First-principles data

With r²SCAN, we obtain for tetragonal Ge$_4$Pd$_3$PtSr$_2$ (space group P$\bar{4}$m2, no. 115) a formation energy of -0.7 eV per atom.